Calculated properties

r2SCAN shifted to the HSE06 gap gives WNpTlO₆ [C2/m, monoclinic] a calculated excess of the optical onset over the energy gap of 0.58 eV, a threshold energy for direct absorption of 10 per micrometer of 3.19 eV, a direct absorption coefficient at 589 nm of 0.47 per μm and a maximum theoretical PV efficiency for a 0.5-micrometer-thick absorber (direct absorption only) of 12.4 %.

r2SCAN+U+rVV10 shifted to the HSE06 gap predicts that MoCs₂Br₄Cl₂ [C2/m, monoclinic] has a calculated excess of the optical onset over the energy gap of 0.13 eV, a threshold energy for direct absorption of 10 per micrometer of 3.88 eV, a direct absorption coefficient at 589 nm of 4.8 per μm and a maximum theoretical PV efficiency for a 0.5-micrometer-thick absorber (direct absorption only) of 27.9 %.

r2SCAN+rVV10 shifted to the HSE06 gap predicts that C₄₈H₂₆S₂ [C2, monoclinic] has a calculated excess of the optical onset over the energy gap of 0.01 eV, a threshold energy for direct absorption of 10 per micrometer of 2.76 eV, a direct absorption coefficient at 589 nm of 0.00 per μm and a maximum theoretical PV efficiency for a 0.5-micrometer-thick absorber (direct absorption only) of 8.4 %.

r2SCAN+rVV10 shifted to the HSE06 gap gives CaBaPCl [R3m, rhombohedral] a calculated excess of the optical onset over the energy gap of 0.17 eV, a threshold energy for direct absorption of 10 per micrometer of 2.51 eV, a direct absorption coefficient at 589 nm of 0.00 per μm and a maximum theoretical PV efficiency for a 0.5-micrometer-thick absorber (direct absorption only) of 17.2 %.